First-principles data

r2SCAN gives niobium monophosphide in I41md a volume of the unit cell of 127.7 Å³, a number of atoms in the cell of 8 and a volume per atom of 15.96 Å³.

LDA gives Ti2N2ClBr in Pmm2 a volume of the unit cell of 97.12 Å³ and a number of formula units Z of 1.

vdW-DF3-opt2 gives bismuth arsenide in R3m a volume of the unit cell (hexagonal axes) of 168.5 Å³ and a number of atoms in the cell of 6.

r²SCAN+rVV10 predicts that CsRb4CuP2 in P63/mmc has a volume of the unit cell (16 atoms) of 561.0 Å³ and a volume per atom of 35.06 Å³.

PBEsol predicts that ordered Mg0.2Cd0.2Zn0.6Se in Imm2 has a volume of the unit cell of 484.6 Å³ and a number of atoms in the cell of 20.

PBEsol predicts that InGa3Al2N6 in P3m1 has a volume of the unit cell (12 atoms) of 140.5 Å³.

r2SCAN predicts that filled beta-Mn-type Mo3Ni2N has a volume of the unit cell (Z = 4) of 288.7 Å³ and a volume per atom of 12.03 Å³.

r2SCAN gives dicobalt boride in Cmcm a volume of the unit cell (Z = 4) of 106.3 Å³ and a volume per atom of 8.860 Å³.

r2SCAN predicts that W3Ta in R-3m has a volume of the unit cell (hexagonal axes) of 195.6 Å³, a number of formula units Z of 3 and a volume per atom of 16.30 Å³.

PBEsol predicts that V7Ir in I4/mmm has a volume of the unit cell of 207.0 Å³, a number of atoms in the cell of 16 and a volume per atom of 12.94 Å³.

Stillinger-Weber (force field) gives Cd3SeTe2 in Pmm2 a volume of the unit cell of 381.3 Å³ and a number of formula units Z of 2.

WC predicts that ZrTa3C4 in Pm-3m has a volume of the unit cell (Z = 1) of 90.90 Å³.

r²SCAN+rVV10 gives Ba4Sb2B2Se9 in P2/m a volume of the unit cell (Z = 1) of 500.5 Å³ and a volume per atom of 29.44 Å³.

SevenNet-l3i5 (machine-learned potential) gives Ru2CoNiAl4 in I4/mmm a volume of the unit cell (Z = 2) of 205.9 Å³.

LDA predicts that ordered In0.875Ga0.125Sb in P-4m2 has a volume of the unit cell of 528.1 Å³ and a number of atoms in the cell of 16.

r2SCAN predicts that Li2SnSe2Cl2 in R-3m has a volume of the unit cell (hexagonal axes) of 501.5 Å³ and a number of atoms in the cell of 21.

r²SCAN+rVV10 gives Ga4SbAsP2 in Pmn21 a volume of the unit cell of 360.8 Å³ and a number of formula units Z of 2.

r²SCAN+rVV10 predicts that Be13Se15 in Cm has a volume of the unit cell of 1009 Å³ and a number of formula units Z of 2.

PBEsol gives PbSn in R-3m a volume of the unit cell (hexagonal axes) of 915.5 Å³ and a number of formula units Z of 12.

PBEsol predicts that Pr3Si2B15 in Pmma has a volume of the unit cell (80 atoms) of 900.0 Å³.

PET-OMAD-S (machine-learned potential) predicts that TiAlMo5 in Fmm2 has a volume of the unit cell of 426.8 Å³, a number of atoms in the cell of 28 and a volume per atom of 15.24 Å³.

r2SCAN gives Cu2HgGeSe2S2 in C2 a volume of the unit cell of 343.5 Å³, a number of formula units Z of 2 and a volume per atom of 21.47 Å³.

PBEsol predicts that La3FeSb in P4mm has a volume of the unit cell of 137.0 Å³, a number of formula units Z of 1 and a volume per atom of 27.39 Å³.

HISS+SOC gives MgCd2HgS4 in P3m1 a volume of the unit cell of 195.6 Å³ and a number of formula units Z of 1.

revTPSS predicts that MgHfPtZn in F-43m has a volume of the unit cell of 264.3 Å³ and a number of formula units Z of 4.

MS2 gives C15 Mg2La a volume of the unit cell (Z = 8) of 664.8 Å³ and a volume per atom of 27.70 Å³.

r2SCAN predicts that CaZn2F6 in Aea2 has a volume of the unit cell (Z = 4) of 435.6 Å³ and a volume per atom of 12.10 Å³.

r²SCAN+rVV10 gives KZnBe3F9 in P-6c2 a volume of the unit cell of 354.5 Å³ and a number of formula units Z of 2.

r2SCAN predicts that silver selenogallate in P-4m2 has a volume of the unit cell (Z = 1) of 99.25 Å³.

PBEsol predicts that Li2MgBr2Cl2 in Cmmm has a volume of the unit cell (Z = 2) of 292.5 Å³.

PET-OMAD-S (machine-learned potential) gives Ca4Pd4ZnAg in C2/m a volume of the unit cell of 417.9 Å³, a number of atoms in the cell of 20 and a volume per atom of 20.89 Å³.

r²SCAN+U predicts that Zn2MnO4 in P4322 has a volume of the unit cell (28 atoms) of 289.2 Å³ and a volume per atom of 10.33 Å³.